r²SCAN shifted to the HSE06 gap predicts that Sr3B2S6 (C2/m) has an optical absorption edge at 1 μm⁻¹ (direct transitions only) of 3.28 eV, a calculated absorption threshold measured from the band-gap energy of 0.27 eV, an optical absorption edge at 10 μm⁻¹ (direct transitions only) of 4.04 eV, an α at 589 nm (direct transitions only) of 0.00 per μm and an ideal solar cell efficiency for a 0.5 μm thick absorber with direct absorption only of 2.0 %. r²SCAN+rVV10 shifted to the HSE06 gap gives trigonal Ca2GeI6 (P-31m) an optical absorption edge at 1 μm⁻¹ (direct transitions only) of 3.75 eV, a calculated absorption threshold measured from the band-gap energy of 0.00 eV, an optical absorption edge at 10 μm⁻¹ (direct transitions only) of 3.83 eV, an α at 589 nm (direct transitions only) of 0.00 per μm and an ideal solar cell efficiency for a 0.5 μm thick absorber with direct absorption only of 0.4 %. r²SCAN shifted to the HSE06 gap gives rhombohedral silver niobium oxide (AgNbO3) (R3c) an optical absorption edge at 1 μm⁻¹ (direct transitions only) of 3.56 eV, a calculated absorption threshold measured from the band-gap energy of 0.08 eV, an optical absorption edge at 10 μm⁻¹ (direct transitions only) of 3.81 eV, an α at 589 nm (direct transitions only) of 0.00 per μm and an ideal solar cell efficiency for a 0.5 μm thick absorber with direct absorption only of 1.0 %. r²SCAN shifted to the HSE06 gap predicts that rhombohedral In6TeO12 (R-3) has an optical absorption edge at 1 μm⁻¹ (direct transitions only) of 3.50 eV, a calculated absorption threshold measured from the band-gap energy of 0.63 eV, an optical absorption edge at 10 μm⁻¹ (direct transitions only) of 4.21 eV, an α at 589 nm (direct transitions only) of 0.00 per μm and an ideal solar cell efficiency for a 0.5 μm thick absorber with direct absorption only of 2.7 %. r²SCAN shifted to the HSE06 gap gives monoclinic Cs8HfMo6O24 (C2/m) an optical absorption edge at 1 μm⁻¹ (direct transitions only) of 5.60 eV, a calculated absorption threshold measured from the band-gap energy of 0.02 eV, an optical absorption edge at 10 μm⁻¹ (direct transitions only) of 5.89 eV, an α at 589 nm (direct transitions only) of 0.00 per μm and an ideal solar cell efficiency for a 0.5 μm thick absorber with direct absorption only of 0.0 %. r²SCAN shifted to the HSE06 gap gives tetragonal NaBiWMoO8 (I-4) an optical absorption edge at 1 μm⁻¹ (direct transitions only) of 4.43 eV, a calculated absorption threshold measured from the band-gap energy of 0.41 eV, an optical absorption edge at 10 μm⁻¹ (direct transitions only) of 4.46 eV, an α at 589 nm (direct transitions only) of 0.00 per μm and an ideal solar cell efficiency for a 0.5 μm thick absorber with direct absorption only of 0.0 %. r²SCAN+rVV10 shifted to the HSE06 gap gives C4H2Cl2O3 (P-1) an optical absorption edge at 1 μm⁻¹ (direct transitions only) of 4.67 eV, a calculated absorption threshold measured from the band-gap energy of 0.02 eV, an optical absorption edge at 10 μm⁻¹ (direct transitions only) of 4.77 eV, an α at 589 nm (direct transitions only) of 0.00 per μm and an ideal solar cell efficiency for a 0.5 μm thick absorber with direct absorption only of 0.0 %. r²SCAN+U shifted to the HSE06 gap gives Mg2V(PO4)(P2O7) (P21/c) an optical absorption edge at 1 μm⁻¹ (direct transitions only) of 3.54 eV, a calculated absorption threshold measured from the band-gap energy of 0.17 eV, an optical absorption edge at 10 μm⁻¹ (direct transitions only) of 4.95 eV, an α at 589 nm (direct transitions only) of 0.00 per μm and an ideal solar cell efficiency for a 0.5 μm thick absorber with direct absorption only of 0.6 %.